Simulation summary

With PET-OMAD-S (machine-learned potential), we obtain for AuIn$_4$AlSe$_8$ (gold indium aluminum selenide) (space group P$\bar{4}$2m, tetragonal) a conventional cell volume (14 atoms) of 380.0 Å³ and a volume per atom of 27.14 Å³.
Calculations on TiVPt$_2$Se$_8$ (titanium vanadium platinum selenide) (space group P2/m, monoclinic) with rVV10 yield a unit cell volume of 266.5 Å³ and a number of formula units Z of 1.
Calculations on In3TiCu2O6 (space group C2/m) with PBEsol (remark: doubtful) yield a volume of the unit cell (48 atoms) of 677.6 Å³.
With PBE+D3(BJ), we obtain for RbAgI$_2$ (rubidium silver iodide) (space group P$\bar{3}$m1, trigonal) a unit cell volume of 147.3 Å³ and a number of formula units Z of 1.
Calculations on Ag$_2$SrI$_4$ (silver strontium iodide) (space group C2/m, monoclinic) with PET-OMat-S+D3(BJ) (machine-learned potential) yield a unit cell volume (14 atoms) of 522.6 Å³.
With r2SCAN+U, we obtain for SrFeO(BO$_3$) (space group P$\bar{6}$, hexagonal) a cell volume (Z = 1) of 84.49 Å³ and a volume per atom of 12.07 Å³.
Calculations on the Y-Lu-Hg compound YLu$_2$Hg$_3$ (space group P4/mmm, tetragonal) with PBEsol yield a unit cell volume (Z = 1) of 142.0 Å³.
With PBEsol, we obtain for Al$_2$PN (space group P$\bar{4}$m2, tetragonal) a unit cell volume (4 atoms) of 59.04 Å³ and a volume per atom of 14.76 Å³.
With r²SCAN, we obtain for RhPt2Ni (space group P3m1) a unit cell volume of 56.59 Å³ and a number of formula units Z of 1.
Calculations on Sr$_3$Ir$_8$Ge$_7$Si (space group P4mm, tetragonal) with r²SCAN yield a conventional cell volume of 368.0 Å³ and a number of formula units Z of 1.
Calculations on KZr$_2$Ge$_2$Te$_2$ (space group I4/mmm, tetragonal) with r²SCAN yield a cell volume of 346.9 Å³ and a number of formula units Z of 2.
Calculations on the Mn-Fe-Sn compound Mn$_{14}$FeSn (space group Amm2, orthorhombic) with SevenNet-0 (machine-learned potential) yield a cell volume of 365.7 Å³ and a number of formula units Z of 2.